Simulation summary

crystal	space group	method	result
Pt4ScCa3	No. 123	r²SCAN	EFG Vzz (Sc) 0.99 ×10²¹ V/m²; electric field gradient asymmetry η at the scandium nucleus 0.00; Sc quadrupolar coupling magnitude 5.28 MHz; highest ν_NQR(Sc) 1.13 MHz
HgLiNa2Br5	No. 36	r²SCAN+rVV10	EFG Vzz (Li) 0.063 ×10²¹ V/m²; electric field gradient asymmetry η at the lithium nucleus 0.94; Li quadrupolar coupling magnitude 0.061 MHz; highest ν_NQR(Li) 0.035 MHz